- Sr3RhZn (Pmmn): r2SCAN hyperbolic spectral bandwidth Δ(ħω) 0.00 eV, average imaginary part of the interband relative permittivity (800–2500 nm) 21
- Bi2Cu2ScO4S2 (I4/mmm): r2SCAN+rVV10 hyperbolic spectral bandwidth Δ(ħω) 0.54 eV, average imaginary part of the interband relative permittivity (800–2500 nm) 1.8
- Sr2Pd4ZnSn3 (P-4m2): r2SCAN hyperbolic spectral bandwidth Δ(ħω) 0.00 eV, average imaginary part of the interband relative permittivity (800–2500 nm) 35
- Ca2Ir2InGa3 (Cm): r2SCAN hyperbolic spectral bandwidth Δ(ħω) 0.00 eV, average imaginary part of the interband relative permittivity (800–2500 nm) 26
- FeCo6Zn (P-6m2): r2SCAN hyperbolic spectral bandwidth Δ(ħω) 0.00 eV, average imaginary part of the interband relative permittivity (800–2500 nm) 46
- Ba2Ag5Al4Ge (Amm2): r2SCAN hyperbolic spectral bandwidth Δ(ħω) 0.00 eV, average imaginary part of the interband relative permittivity (800–2500 nm) 31
- Mg4PdAu3 (R-3m): r2SCAN hyperbolic spectral bandwidth Δ(ħω) 0.00 eV, average imaginary part of the interband relative permittivity (800–2500 nm) 32
- YMg3Ag2 (C2/m): r2SCAN hyperbolic spectral bandwidth Δ(ħω) 0.00 eV, average imaginary part of the interband relative permittivity (800–2500 nm) 45
- LaY4Te5 (Immm): r2SCAN+rVV10 hyperbolic spectral bandwidth Δ(ħω) 0.00 eV, average imaginary part of the interband relative permittivity (800–2500 nm) 3.2
- Sr3Ga11 (Immm): r2SCAN hyperbolic spectral bandwidth Δ(ħω) 0.00 eV, average imaginary part of the interband relative permittivity (800–2500 nm) 45
- La2RhPd4Sb3 (P-4m2): r2SCAN hyperbolic spectral bandwidth Δ(ħω) 0.00 eV, average imaginary part of the interband relative permittivity (800–2500 nm) 31
- YAg2Zn3 (P6/mmm): r2SCAN hyperbolic spectral bandwidth Δ(ħω) 0.00 eV, average imaginary part of the interband relative permittivity (800–2500 nm) 38
- ScNi3Ga2 (P6/mmm): r2SCAN hyperbolic spectral bandwidth Δ(ħω) 0.00 eV, average imaginary part of the interband relative permittivity (800–2500 nm) 34
- Ca3LaRh2 (C2/m): r2SCAN hyperbolic spectral bandwidth Δ(ħω) 0.00 eV, average imaginary part of the interband relative permittivity (800–2500 nm) 33
- CaAg2Ga (R-3m): r2SCAN hyperbolic spectral bandwidth Δ(ħω) 0.00 eV, average imaginary part of the interband relative permittivity (800–2500 nm) 32
- SrRh6B4 (P6/mmm): r2SCAN hyperbolic spectral bandwidth Δ(ħω) 0.00 eV, average imaginary part of the interband relative permittivity (800–2500 nm) 20
- Ca5Au6 (Immm): r2SCAN hyperbolic spectral bandwidth Δ(ħω) 0.00 eV, average imaginary part of the interband relative permittivity (800–2500 nm) 18
- IrPt2Zn6 (C2/m): r2SCAN hyperbolic spectral bandwidth Δ(ħω) 0.00 eV, average imaginary part of the interband relative permittivity (800–2500 nm) 36
- MgRh3Al2 (P-3m1): r2SCAN hyperbolic spectral bandwidth Δ(ħω) 0.00 eV, average imaginary part of the interband relative permittivity (800–2500 nm) 19
- Pd5GaAl2 (Pbam): r2SCAN hyperbolic spectral bandwidth Δ(ħω) 0.00 eV, average imaginary part of the interband relative permittivity (800–2500 nm) 48
- ScTiCu (P4/nmm): r2SCAN hyperbolic spectral bandwidth Δ(ħω) 0.00 eV, average imaginary part of the interband relative permittivity (800–2500 nm) 34
- Sr2Rh3Ge (R-3m): r2SCAN hyperbolic spectral bandwidth Δ(ħω) 0.00 eV, average imaginary part of the interband relative permittivity (800–2500 nm) 33
- Ag3Au2Zn8 (R-3m): r2SCAN hyperbolic spectral bandwidth Δ(ħω) 0.00 eV, average imaginary part of the interband relative permittivity (800–2500 nm) 45
- Nb12MoAl3 (Pmmm): r2SCAN hyperbolic spectral bandwidth Δ(ħω) 0.00 eV, average imaginary part of the interband relative permittivity (800–2500 nm) 69
- SrRhPdSi2 (I-4m2): r2SCAN hyperbolic spectral bandwidth Δ(ħω) 0.00 eV, average imaginary part of the interband relative permittivity (800–2500 nm) 31
- Y4Te3Se (Cmmm): r2SCAN+rVV10 hyperbolic spectral bandwidth Δ(ħω) 0.00 eV, average imaginary part of the interband relative permittivity (800–2500 nm) 22
- In8Ga (I4/mmm): r2SCAN hyperbolic spectral bandwidth Δ(ħω) 0.00 eV, average imaginary part of the interband relative permittivity (800–2500 nm) 37
- NbVNiIr (Pmmm): r2SCAN hyperbolic spectral bandwidth Δ(ħω) 0.00 eV, average imaginary part of the interband relative permittivity (800–2500 nm) 49
- Sc5AuAl4 (P4/mmm): r2SCAN hyperbolic spectral bandwidth Δ(ħω) 0.00 eV, average imaginary part of the interband relative permittivity (800–2500 nm) 30
- MgHf2Pt3 (Imma): r2SCAN hyperbolic spectral bandwidth Δ(ħω) 0.00 eV, average imaginary part of the interband relative permittivity (800–2500 nm) 39
- La3AgIn12 (P4/mmm): r2SCAN hyperbolic spectral bandwidth Δ(ħω) 0.00 eV, average imaginary part of the interband relative permittivity (800–2500 nm) 63
- Y3Cu3Ga (C2/m): r2SCAN hyperbolic spectral bandwidth Δ(ħω) 0.00 eV, average imaginary part of the interband relative permittivity (800–2500 nm) 44